According to PBEsol+D3(BJ), Mg5S2SeTe2 (Cm, no. 8) has a conventional cell volume of 534.9 Å³ and a number of formula units Z of 2.
According to GGA-PBEsol, TiNi6Si (P4/mmm, no. 123) has a volume of the unit cell (8 atoms) of 86.48 Å³.
At the PBE0 level, MgIn2S4 (Imma, no. 74) shows a volume of the unit cell (28 atoms) of 618.8 Å³.
At the AM05 level, RbNa5S6 (Amm2, no. 38) shows a cell volume of 604.0 Å³, a number of formula units Z of 2 and a volume per atom of 25.17 Å³.
According to MS2, Heusler ScPd2In (Fm-3m) has a volume of the conventional unit cell of 275.6 Å³ and a number of atoms in the cell of 16.
At the GGA-PBEsol level, Fe2Co2Al (R-3m, no. 166) shows a unit cell volume (hexagonal axes, 15 atoms) of 167.4 Å³.
At the r²SCAN level, W5MoN6 (P3m1, no. 156) shows a volume of the conventional unit cell (12 atoms) of 140.2 Å³.
At the r2SCAN+D4 level, TaTe2 (C2/m) shows a unit-cell volume of 322.2 Å³ and a number of formula units Z of 4.
According to r²SCAN, CeGdAs (I4/mmm, no. 139) has a cell volume V of 294.8 Å³ and a number of formula units Z of 4.
According to r2SCAN+rVV10, Li2SrNF (Cmcm, no. 63) has a volume of the conventional unit cell of 270.8 Å³ and a number of formula units Z of 4.
According to PET-OMat-S+D3(BJ) (machine-learned potential), ordered MgSn0.5Si0.5N2 (I-4, no. 82) has a conventional cell volume of 195.3 Å³ and a number of atoms in the cell of 16.
According to PET-MAD-S 1.6 (machine-learned potential), CdTl4Sb4Se (R3m) has a volume of the conventional unit cell (hexagonal axes) of 1073 Å³ and a number of formula units Z of 3.
At the r2SCAN+rVV10 level, ZrCoNi6 (P4/mmm) shows a unit cell volume (Z = 1) of 93.29 Å³ and a volume per atom of 11.66 Å³.
At the HSE level, CaIr2Sn7 (I4/mmm) shows a volume of the unit cell of 464.9 Å³, a number of atoms in the cell of 20 and a volume per atom of 23.24 Å³.
At the GGA-PBEsol level, CsCl-type RuSi (Pm-3m, no. 221) shows a cell volume V of 24.65 Å³ and a number of atoms in the cell of 2.
At the PET-OMat-S (machine-learned potential) level, BaSO4 (I41/amd, no. 141) shows a volume of the unit cell (24 atoms) of 402.5 Å³.